{"compound": "InNbO3", "space_group": "Fd-3m", "method": "DFT (r2SCAN)", "cell volume (80 atoms) [Å³]": 1183}
{"compound": "AlN", "space_group": "P-6m2", "method": "DFT (PBE)", "cell volume (2 atoms) [Å³]": 18.02}
{"compound": "CuHg2GaSeS3", "space_group": "P1", "method": "DFT (r2SCAN)", "cell volume [Å³]": 182.3, "number of formula units Z": 1, "volume per atom [Å³]": 22.79}
{"compound": "Bi2TeO6", "space_group": "Aea2", "method": "SevenNet-l3i5 (machine-learned potential)", "cell volume (Z = 4) [Å³]": 508.6, "volume per atom [Å³]": 14.13}